Computed values

Task: estimate the r2SCAN+rVV10 result for trigonal CeScI6 (P-31m).
Answer: nearest neighbours (Sc–I) 2.90 Å and nearest neighbours (Ce–I) 3.14 Å

Task: estimate the r2SCAN meta-GGA result for La2IrGe3 (Fmmm).
Answer: electrons per atom (filled shells, Ge 4s) 1.3, band centre from the Fermi level (filled shells, Ge 4s) -8.95 eV, electrons per atom (filled shells, Ge 4p) 2.8 and band centre from the Fermi level (filled shells, Ge 4p) -3.05 eV

Q: What does r2SCAN+rVV10 give for YAlO3 (100) with an In (101) overlayer (remark: this method failed a lab check: a work of adhesion's change between two substrates)?
A: The work of separation is 0.75 J/m², the work of adhesion (at most twice the metal's surface energy) is 0.75 J/m² and the contact angle is 64 degrees.

Task: estimate the r2SCAN meta-GGA result for monoclinic Cs2Pb3F8 (C2/m).
Answer: energy above hull 76 meV/atom, cohesive energy 3.89 eV/atom, density 5.24 g/cm³ and formation energy with spin-orbit coupling -2.513 eV/atom

Q: What does DFT (PBEsol) give for Zr3CuZn2 (P4/mmm) (on the lattice of Ti3CuZn2)?
A: The lowest optical phonon at the zone centre (negative if imaginary) is 108.3 cm⁻¹.

Q: What does r2SCAN meta-GGA give for La3Rh2Pd2Sn4 (Immm)?
A: The states at the Fermi level is 0.50 per eV per atom.

Q: What does r2SCAN+rVV10 give for monoclinic Cs2YPuS4 (P2/m)?
A: The electrons per atom (filled shells, Cs 5p) is 5.9, the band centre from the valence band top (filled shells, Cs 5p) is -9.42 eV, the electrons per atom (filled shells, Y 4d) is 1.7, the electrons per atom (filled shells, Pu 6d) is 2.0, the electrons per atom (filled shells, Pu 5f) is 5.3 and the band centre from the valence band top (filled shells, Pu 5f) is -0.70 eV.

Q: What does r2SCAN meta-GGA give for monoclinic VFe4Ga (C2/m)?
A: The electrons per atom (filled shells, Ga 4p) is 2.8 and the band centre from the Fermi level (filled shells, Ga 4p) is -3.85 eV.